First-principles data

formula & symmetry & system & experiment & method & remark & result \\
\hline
NiPt$_{3}$Zn$_{4}$ & I4/mmm & - & - & r2SCAN meta-GGA & - & interband ε2 (3 eV) 11; interband ε2 (5 eV) 7.0 \\
cotunnite HfO$_{2}$ & - & native Hf interstitial, in the growth that favours it most & - & r2SCAN with HSE06 band edges & further charges may be stable & formation energy with Fermi level at valence band top (charge +4) -4.22 eV; formation energy with Fermi level at valence band top (charge +3) -1.64 eV; formation energy with Fermi level at valence band top (charge +2) 1.29 eV \\
BaFeF$_{4}$ & Cmc2$_{1}$ & - & ordered moment = 4.2 μB (for Fe) & r2SCAN+U & - & largest atomic moment 3.42 μB; magnetisation 0.00 T; lead of parallel spins over the best other order -19 meV per magnetic atom \\
Na$_{2}$ZnSiS$_{4}$ & I$\bar{4}$ & - & - & PET-OMAD-S (machine-learned potential) & - & bulk modulus 36 GPa \\